Computed values

crystal  symmetry  theory  result
tetragonal Zn8Al  I4/mmm  r²SCAN  field gradient Vzz (Al) -2.78 ×10²¹ V/m²; field gradient's asymmetry (Al) 0.00; quadrupole coupling size (Al) 9.87 MHz; highest NQR line (Al) 2.96 MHz
triclinic C10H18N8NiO2  P-1  r2SCAN+rVV10  field gradient Vzz (Ni) 9.26 ×10²¹ V/m²; field gradient's asymmetry (Ni) 0.86; quadrupole coupling size (Ni) 36.3 MHz; highest NQR line (Ni) 20.3 MHz; field gradient Vzz (O) -21.2 ×10²¹ V/m²; field gradient's asymmetry (O) 0.68